First-principles data

monoclinic ZrO$_{2}$, fluorine–vacancy complex ($\mathrm{F_{O}}$–$\mathrm{V_{Zr}}$) / r2SCAN meta-GGA (remark: the host may rearrange around F_O–v_Zr(0); F_O–v_Zr can rearrange into a lower defect; the host may rearrange around v_Zr(-1); v_Zr can rearrange into a lower defect) / binding energy E$_{b}$ (positive if bound) for $\mathrm{F_{O}}^{+}$ + $\mathrm{V_{Zr}}^{-}$ → ($\mathrm{F_{O}}$-$\mathrm{V_{Zr}}$)$^{0}$ 0.90 eV
ZrSiO$_{4}$ (No. 141), aluminum–yttrium complex ($\mathrm{Al_{Si}}$–$\mathrm{Y_{Zr}}$) / HSE06 hybrid DFT / binding energy E$_{b}$ (positive if bound) for $\mathrm{Al_{Si}}^{0}$ + $\mathrm{Y_{Zr}}^{0}$ → ($\mathrm{Al_{Si}}$-$\mathrm{Y_{Zr}}$)$^{0}$ 0.24 eV / binding energy E$_{b}$ (positive if bound) for $\mathrm{Al_{Si}}^{0}$ + $\mathrm{Y_{Zr}}^{-}$ → ($\mathrm{Al_{Si}}$-$\mathrm{Y_{Zr}}$)$^{-}$ 0.11 eV / binding energy E$_{b}$ (positive if bound) for $\mathrm{Al_{Si}}^{-}$ + $\mathrm{Y_{Zr}}^{-}$ → ($\mathrm{Al_{Si}}$-$\mathrm{Y_{Zr}}$)$^{2-}$ -0.43 eV
zinc-blende GaAs (No. 216), beryllium–carbon complex ($\mathrm{Be_{Ga}}$–$\mathrm{C_{As}}$) / HSE06 hybrid DFT / binding energy E$_{b}$ (positive if bound) for p-type limit, E$_{F}$ = E$_{v}$ -0.56 eV / binding energy E$_{b}$ (positive if bound) for E$_{F}$ = E$_{v}$ + E$_{g}$/2 -0.56 eV / binding energy E$_{b}$ (positive if bound) for n-type limit, E$_{F}$ = E$_{c}$ -0.56 eV / binding energy E$_{b}$ (positive if bound) for neutral defects -0.56 eV
α-quartz GeO2 (P3121), P on Ge's site next to a vacancy of O / r2SCAN meta-GGA (remark: P_Ge–v_O(+3) has rearranged away from the named sites; P_Ge–v_O(+3) may not be converged) / binding energy E$_{b}$ (positive if bound) for $\mathrm{P_{Ge}}^{+}$ + $\mathrm{V_{O}}^{2+}$ → ($\mathrm{P_{Ge}}$-$\mathrm{V_{O}}$)$^{3+}$ -0.95 eV
monoclinic HfO$_{2}$ (No. 14), scandium–strontium complex ($\mathrm{Sc_{Hf}}$–$\mathrm{Sr_{Hf}}$) / HSE06 hybrid DFT (remark: the host may rearrange around Sc_Hf–Sr_Hf(-1); the host may rearrange around Sr_Hf(0)) / binding energy E$_{b}$ (positive if bound) for $\mathrm{Sc_{Hf}}^{-}$ + $\mathrm{Sr_{Hf}}^{0}$ → ($\mathrm{Sc_{Hf}}$-$\mathrm{Sr_{Hf}}$)$^{-}$ 0.63 eV
diamond cubic Si (No. 227), germanium–indium complex ($\mathrm{Ge_{Si}}$–$\mathrm{In_{Si}}$) / HSE06 hybrid DFT (remark: Ge_Si–In_Si(0) may not be converged) / binding energy E$_{b}$ (positive if bound) for $\mathrm{Ge_{Si}}^{0}$ + $\mathrm{In_{Si}}^{0}$ → ($\mathrm{Ge_{Si}}$-$\mathrm{In_{Si}}$)$^{0}$ 0.11 eV
zinc-blende Si$_{0.5}$Ge$_{0.5}$, phosphorus–vacancy complex ($\mathrm{P_{Si}}$–$\mathrm{V_{Ge}}$), ordered alloy / r2SCAN meta-GGA (remark: P_Si–v_Ge(-1) can rearrange into a lower defect; P_Si(+1) can rearrange into a lower defect; v_Ge(-2) can rearrange into a lower defect) / binding energy E$_{b}$ (positive if bound) for $\mathrm{P_{Si}}^{+}$ + $\mathrm{V_{Ge}}^{2-}$ → ($\mathrm{P_{Si}}$-$\mathrm{V_{Ge}}$)$^{-}$ 1.55 eV
ZnGaInO$_{4}$ (No. 10), hafnium–vacancy complex ($\mathrm{Hf_{In}}$–$\mathrm{V_{Zn}}$), ordered alloy / HSE06 hybrid DFT (remark: the host may rearrange around Hf_In–v_Zn(+1); the host may rearrange around v_Zn(0)) / binding energy E$_{b}$ (positive if bound) for $\mathrm{Hf_{In}}^{+}$ + $\mathrm{V_{Zn}}^{0}$ → ($\mathrm{Hf_{In}}$-$\mathrm{V_{Zn}}$)$^{+}$ 0.32 eV
β-Si$_{3}$N$_{4}$, silicon–hydrogen complex ($\mathrm{Si_{N}}$–$\mathrm{H_{i}}$) / r2SCAN meta-GGA / binding energy E$_{b}$ (positive if bound) for $\mathrm{Si_{N}}^{+}$ + $\mathrm{H_{i}}^{+}$ → ($\mathrm{Si_{N}}$-$\mathrm{H_{i}}$)$^{2+}$ -0.66 eV / binding energy E$_{b}$ (positive if bound) for $\mathrm{Si_{N}}^{-}$ + $\mathrm{H_{i}}^{+}$ → ($\mathrm{Si_{N}}$-$\mathrm{H_{i}}$)$^{0}$ 2.31 eV / binding energy E$_{b}$ (positive if bound) for $\mathrm{Si_{N}}^{-}$ + $\mathrm{H_{i}}^{-}$ → ($\mathrm{Si_{N}}$-$\mathrm{H_{i}}$)$^{2-}$ -0.06 eV
bromellite (BeO), beryllium–oxygen divacancy ($\mathrm{V_{Be}}$–$\mathrm{V_{O}}$) / HSE06 hybrid DFT (remark: v_Be–v_O(-4) is lower with its parts further apart; v_Be–v_O(-4) may not be converged) / binding energy E$_{b}$ (positive if bound) for $\mathrm{V_{Be}}^{2-}$ + $\mathrm{V_{O}}^{2-}$ → ($\mathrm{V_{Be}}$-$\mathrm{V_{O}}$)$^{4-}$ -1.72 eV
ordered Hf$_{0.5}$Zr$_{0.5}$O$_{2}$ (No. 7), silicon–vacancy complex ($\mathrm{Si_{Hf}}$–$\mathrm{V_{O}}$), ordered alloy / PBE0 (remark: some electrons of Si_Hf(-2) may be the host's own) / binding energy E$_{b}$ (positive if bound) for $\mathrm{Si_{Hf}}^{2-}$ + $\mathrm{V_{O}}^{0}$ → ($\mathrm{Si_{Hf}}$-$\mathrm{V_{O}}$)$^{2-}$ 1.00 eV
α-Al$_{2}$O$_{3}$ (No. 167), chlorine–silicon complex ($\mathrm{Cl_{O}}$–$\mathrm{Si_{Al}}$) / HSE06 hybrid DFT (remark: some electrons of Si_Al(-2) may be the host's own) / binding energy E$_{b}$ (positive if bound) for $\mathrm{Cl_{O}}^{+}$ + $\mathrm{Si_{Al}}^{2-}$ → ($\mathrm{Cl_{O}}$-$\mathrm{Si_{Al}}$)$^{-}$ 2.01 eV
B4 ZnO, lithium–magnesium complex ($\mathrm{Li_{Zn}}$–$\mathrm{Mg_{Zn}}$) / HSE06 hybrid DFT (remark: a level of Li_Zn(0) may be missing; Li_Zn probably holds its hole too weakly here) / binding energy E$_{b}$ (positive if bound) for $\mathrm{Li_{Zn}}^{0}$ + $\mathrm{Mg_{Zn}}^{0}$ → ($\mathrm{Li_{Zn}}$-$\mathrm{Mg_{Zn}}$)$^{0}$ 0.00 eV
cubic InP (No. 216), cadmium–tin complex ($\mathrm{Cd_{In}}$–$\mathrm{Sn_{In}}$) / HSE06 hybrid DFT / binding energy E$_{b}$ (positive if bound) for p-type limit, E$_{F}$ = E$_{v}$ 0.31 eV / binding energy E$_{b}$ (positive if bound) for E$_{F}$ = E$_{v}$ + E$_{g}$/2 0.31 eV / binding energy E$_{b}$ (positive if bound) for n-type limit, E$_{F}$ = E$_{c}$ 0.31 eV / binding energy E$_{b}$ (positive if bound) for neutral defects 1.66 eV
4H-SiC (P63mc), vacancy of Si next to interstitial F / HSE06 hybrid DFT (remark: v_Si–F_i can rearrange into a lower defect; v_Si can rearrange into a lower defect) / binding energy E$_{b}$ (positive if bound) for E$_{F}$ = E$_{v}$ + E$_{g}$/2 3.39 eV / binding energy E$_{b}$ (positive if bound) for neutral defects 5.24 eV
wurtzite GaN (P63mc), Mn on Ga's site next to Zn on Ga's site / HSE06 hybrid DFT / binding energy E$_{b}$ (positive if bound) for p-type limit, E$_{F}$ = E$_{v}$ 0.74 eV / binding energy E$_{b}$ (positive if bound) for E$_{F}$ = E$_{v}$ + E$_{g}$/2 0.19 eV / binding energy E$_{b}$ (positive if bound) for n-type limit, E$_{F}$ = E$_{c}$ -0.49 eV / binding energy E$_{b}$ (positive if bound) for neutral defects 1.18 eV
α-quartz SiO$_{2}$, carbon–carbon complex ($\mathrm{C_{O}}$–$\mathrm{C_{O}}$) / PBE0 (remark: C_O–C_O(-2) has rearranged away from the named sites) / binding energy E$_{b}$ (positive if bound) for $\mathrm{C_{O}}^{-}$ + $\mathrm{C_{O}}^{-}$ → ($\mathrm{C_{O}}$-$\mathrm{C_{O}}$)$^{2-}$ 1.75 eV
w-AlN, titanium–zirconium complex ($\mathrm{Ti_{Al}}$–$\mathrm{Zr_{Al}}$) / PBE0 / binding energy E$_{b}$ (positive if bound) for $\mathrm{Ti_{Al}}^{+}$ + $\mathrm{Zr_{Al}}^{+}$ → ($\mathrm{Ti_{Al}}$-$\mathrm{Zr_{Al}}$)$^{2+}$ -0.51 eV / binding energy E$_{b}$ (positive if bound) for $\mathrm{Ti_{Al}}^{0}$ + $\mathrm{Zr_{Al}}^{+}$ → ($\mathrm{Ti_{Al}}$-$\mathrm{Zr_{Al}}$)$^{+}$ 0.24 eV / binding energy E$_{b}$ (positive if bound) for $\mathrm{Ti_{Al}}^{0}$ + $\mathrm{Zr_{Al}}^{0}$ → ($\mathrm{Ti_{Al}}$-$\mathrm{Zr_{Al}}$)$^{0}$ 0.74 eV / binding energy E$_{b}$ (positive if bound) for $\mathrm{Ti_{Al}}^{-}$ + $\mathrm{Zr_{Al}}^{0}$ → ($\mathrm{Ti_{Al}}$-$\mathrm{Zr_{Al}}$)$^{-}$ 0.96 eV / binding energy E$_{b}$ (positive if bound) for $\mathrm{Ti_{Al}}^{-}$ + $\mathrm{Zr_{Al}}^{-}$ → ($\mathrm{Ti_{Al}}$-$\mathrm{Zr_{Al}}$)$^{2-}$ 0.70 eV
c-BN, carbon–oxygen complex ($\mathrm{C_{N}}$–$\mathrm{O_{N}}$) / HSE06 hybrid DFT / binding energy E$_{b}$ (positive if bound) for $\mathrm{C_{N}}^{0}$ + $\mathrm{O_{N}}^{+}$ → ($\mathrm{C_{N}}$-$\mathrm{O_{N}}$)$^{+}$ 0.14 eV / binding energy E$_{b}$ (positive if bound) for $\mathrm{C_{N}}^{-}$ + $\mathrm{O_{N}}^{+}$ → ($\mathrm{C_{N}}$-$\mathrm{O_{N}}$)$^{0}$ 0.85 eV
beta-Ga2O3 (C2/m), Zr on Ga's site next to interstitial H / HSE06 hybrid DFT / binding energy E$_{b}$ (positive if bound) for Fermi level at the host's own trapped hole's level -0.42 eV / binding energy E$_{b}$ (positive if bound) for E$_{F}$ = E$_{v}$ + E$_{g}$/2 -0.42 eV / binding energy E$_{b}$ (positive if bound) for n-type limit, E$_{F}$ = E$_{c}$ 0.34 eV / binding energy E$_{b}$ (positive if bound) for neutral defects 0.34 eV
bixbyite Y$_{2}$O$_{3}$, calcium–silicon complex ($\mathrm{Ca_{Y}}$–$\mathrm{Si_{Y}}$) / r2SCAN meta-GGA / binding energy E$_{b}$ (positive if bound) for $\mathrm{Ca_{Y}}^{-}$ + $\mathrm{Si_{Y}}^{2+}$ → ($\mathrm{Ca_{Y}}$-$\mathrm{Si_{Y}}$)$^{+}$ 0.78 eV / binding energy E$_{b}$ (positive if bound) for $\mathrm{Ca_{Y}}^{-}$ + $\mathrm{Si_{Y}}^{+}$ → ($\mathrm{Ca_{Y}}$-$\mathrm{Si_{Y}}$)$^{0}$ 0.46 eV / binding energy E$_{b}$ (positive if bound) for $\mathrm{Ca_{Y}}^{-}$ + $\mathrm{Si_{Y}}^{-}$ → ($\mathrm{Ca_{Y}}$-$\mathrm{Si_{Y}}$)$^{2-}$ -0.19 eV
zinc-blende CdTe, silver–gallium complex ($\mathrm{Ag_{Cd}}$–$\mathrm{Ga_{Cd}}$) / HSE06 hybrid DFT / binding energy E$_{b}$ (positive if bound) for p-type limit, E$_{F}$ = E$_{v}$ 0.17 eV / binding energy E$_{b}$ (positive if bound) for E$_{F}$ = E$_{v}$ + E$_{g}$/2 0.33 eV / binding energy E$_{b}$ (positive if bound) for n-type limit, E$_{F}$ = E$_{c}$ 0.33 eV / binding energy E$_{b}$ (positive if bound) for neutral defects 1.69 eV
rutile SnO$_{2}$, tantalum–vacancy complex ($\mathrm{Ta_{Sn}}$–$\mathrm{V_{Sn}}$) / PBE0 (remark: the host may rearrange around Ta_Sn–v_Sn(0); Ta_Sn–v_Sn can rearrange into a lower defect; the host may rearrange around v_Sn(-1); v_Sn can rearrange into a lower defect) / binding energy E$_{b}$ (positive if bound) for $\mathrm{Ta_{Sn}}^{+}$ + $\mathrm{V_{Sn}}^{-}$ → ($\mathrm{Ta_{Sn}}$-$\mathrm{V_{Sn}}$)$^{0}$ 2.06 eV
zinc-blende GaP (No. 216), nitrogen–tellurium complex ($\mathrm{N_{P}}$–$\mathrm{Te_{P}}$) / HSE06 hybrid DFT (remark: the host may rearrange around N_P–Te_P(-1)) / binding energy E$_{b}$ (positive if bound) for n-type limit, E$_{F}$ = E$_{c}$ 0.76 eV